TiO₂(110) (P4₂/mnm)/RbLaO₂(101̄4) junction by r²SCAN+rVV10 → work of separation 1.29 J/m², shortest distance across 1.74 Å, interface dipole 2.79 eV
FeB(110)/Ba₃P₄(110) junction by r²SCAN+rVV10 (remark: this method failed a lab check: work of separation) → work of separation 1.73 J/m²